First-principles data

formula	symmetry	method	result	measured
triclinic PbWO6Se	P-1, No. 2	r²SCAN shifted to the HSE06 gap	refractive index at long wavelengths 2.13; electronic permittivity 4.54; refractive index at 589 nm 2.20; birefringence at long wavelengths 0.069; birefringence at 589 nm 0.081; Abbe number 23	-
monoclinic VRb3F6	C2/m, No. 12	r²SCAN+U shifted to the HSE06 gap	refractive index at long wavelengths 1.45; electronic permittivity 2.10; refractive index at 589 nm 1.46; birefringence at long wavelengths 0.003; birefringence at 589 nm 0.003; Abbe number 86	-
orthorhombic ScAuBaTe2Se	Cmcm, No. 63	r²SCAN+rVV10 shifted to the HSE06 gap	refractive index at long wavelengths 3.06; electronic permittivity 9.35; refractive index at 589 nm 3.60; birefringence at long wavelengths 0.137; birefringence at 589 nm 0.302; onset of direct absorption at 1 per μm 1.42 eV	-
orthorhombic C2H8Cl2MnN4O2	Iba2, No. 45	r²SCAN+rVV10 shifted to the HSE06 gap	refractive index at long wavelengths 1.63; electronic permittivity 2.65; refractive index at 589 nm 1.64; birefringence at long wavelengths 0.071; birefringence at 589 nm 0.073; Abbe number 59	-
BaMnGe2S6	C2/c	r²SCAN shifted to the HSE06 gap	refractive index at long wavelengths 2.41; electronic permittivity 5.79; refractive index at 589 nm 2.56; birefringence at long wavelengths 0.092; birefringence at 589 nm 0.119; onset of direct absorption at 1 per μm 2.70 eV	-
P2S3	Pmn21	r²SCAN+rVV10 shifted to the HSE06 gap	refractive index at long wavelengths 2.39; electronic permittivity 5.71; refractive index at 589 nm 2.53; birefringence at long wavelengths 0.339; birefringence at 589 nm 0.401; Abbe number 13	-
trigonal TcTlKF6	P-31c, No. 163	r²SCAN shifted to the HSE06 gap	refractive index at long wavelengths 1.58; electronic permittivity 2.51; refractive index at 589 nm 1.60; birefringence at long wavelengths 0.014; birefringence at 589 nm 0.014; Abbe number 42	-
monoclinic NaCs2AsS4	C2/m, No. 12	r²SCAN+rVV10 shifted to the HSE06 gap	refractive index at long wavelengths 1.96; electronic permittivity 3.86; refractive index at 589 nm 2.04; birefringence at long wavelengths 0.027; birefringence at 589 nm 0.047; Abbe number 17	-
orthorhombic ZrZnMgO4	Imma, No. 74	r²SCAN shifted to the HSE06 gap	refractive index at long wavelengths 1.91; electronic permittivity 3.65; refractive index at 589 nm 1.94; birefringence at long wavelengths 0.086; birefringence at 589 nm 0.092; Abbe number 40	-
triclinic C11H16Cu3N6OS3	P-1, No. 2	r²SCAN+rVV10 shifted to the HSE06 gap	refractive index at long wavelengths 1.90; electronic permittivity 3.61; refractive index at 589 nm 2.01; birefringence at long wavelengths 0.389; birefringence at 589 nm 0.440; onset of direct absorption at 1 per μm 2.22 eV	-
monoclinic SmPm2K3Te6	C2/m, No. 12	r²SCAN+rVV10 shifted to the HSE06 gap	refractive index at long wavelengths 2.51; electronic permittivity 6.31; refractive index at 589 nm 2.85; birefringence at long wavelengths 0.185; birefringence at 589 nm 0.347; onset of direct absorption at 1 per μm 2.69 eV	-
triclinic PdNaH2F8	P-1, No. 2	r²SCAN+rVV10 shifted to the HSE06 gap	refractive index at long wavelengths 2.07; electronic permittivity 4.29; birefringence at long wavelengths 0.667; birefringence at 589 nm 1.425; onset of direct absorption at 1 per μm 1.73 eV; theoretical onset above band gap 0.11 eV	-
monoclinic Sr2Ge2S5	P21/c, No. 14	r²SCAN shifted to the HSE06 gap	refractive index at long wavelengths 2.35; electronic permittivity 5.51; refractive index at 589 nm 2.47; birefringence at long wavelengths 0.024; birefringence at 589 nm 0.038; Abbe number 13	-
tetragonal HfThBa2O6	I4/m, No. 87	r²SCAN shifted to the HSE06 gap	refractive index at long wavelengths 1.98; electronic permittivity 3.93; refractive index at 589 nm 2.02; birefringence at long wavelengths 0.025; birefringence at 589 nm 0.027; Abbe number 42	-
Na2UTiO6	R3	r²SCAN shifted to the HSE06 gap + SOC	refractive index at long wavelengths 1.99; electronic permittivity 3.97; refractive index at 589 nm 2.05; birefringence at long wavelengths 0.205; birefringence at 589 nm 0.234; Abbe number 23	-
monoclinic BiInK2O	P21/m, No. 11	r²SCAN shifted to the HSE06 gap + SOC	refractive index at long wavelengths 3.02; electronic permittivity 9.12; refractive index at 589 nm 2.57; birefringence at long wavelengths 1.296; birefringence at 589 nm 0.837; onset of direct absorption at 1 per μm 0.51 eV	-
tetragonal FeCdCl4	I-4, No. 82	r²SCAN+U+rVV10 shifted to the HSE06 gap	refractive index at long wavelengths 1.77; electronic permittivity 3.15; refractive index at 589 nm 1.81; birefringence at long wavelengths 0.007; birefringence at 589 nm 0.007; Abbe number 29	-
Bi2Cs3Br9 perovskite	-	r²SCAN+rVV10 shifted to the HSE06 gap	refractive index at long wavelengths 2.07; electronic permittivity 4.28; refractive index at 589 nm 2.20; birefringence at long wavelengths 0.004; birefringence at 589 nm 0.011; Abbe number 10	-
TlLaBr4	C2/c	r²SCAN+rVV10 shifted to the HSE06 gap	refractive index at long wavelengths 1.87; electronic permittivity 3.49; refractive index at 589 nm 1.92; birefringence at long wavelengths 0.080; birefringence at 589 nm 0.090; Abbe number 24	-
tetragonal Sr2BrClF2	P4mm, No. 99	r²SCAN shifted to the HSE06 gap	refractive index at long wavelengths 1.71; electronic permittivity 2.92; refractive index at 589 nm 1.73; birefringence at long wavelengths 0.022; birefringence at 589 nm 0.023; Abbe number 52	-
trigonal Ra3Si6O12N2	P-3, No. 147	r²SCAN shifted to the HSE06 gap	refractive index at long wavelengths 1.71; electronic permittivity 2.92; refractive index at 589 nm 1.72; birefringence at long wavelengths 0.013; birefringence at 589 nm 0.013; Abbe number 69	-
triclinic Fe9Ca4O17	P1, No. 1	r²SCAN+U shifted to the HSE06 gap	refractive index at long wavelengths 2.19; electronic permittivity 4.80; refractive index at 589 nm 2.30; birefringence at long wavelengths 0.172; birefringence at 589 nm 0.277; onset of direct absorption at 1 per μm 1.74 eV	-
monoclinic PbSrBr4	P2/m, No. 10	r²SCAN shifted to the HSE06 gap + SOC	refractive index at long wavelengths 1.99; electronic permittivity 3.96; refractive index at 589 nm 2.08; birefringence at long wavelengths 0.089; birefringence at 589 nm 0.105; Abbe number 15	-
beta-FeLiPO4	-	r²SCAN+U shifted to the HSE06 gap	refractive index at long wavelengths 1.72; electronic permittivity 2.97; refractive index at 589 nm 1.74; birefringence at long wavelengths 0.023; birefringence at 589 nm 0.024; Abbe number 58	FeLiPO4 (triphylite, Pnma): refractive index = 1.696 (at 589 nm, least principal value), size of the birefringence = 0.008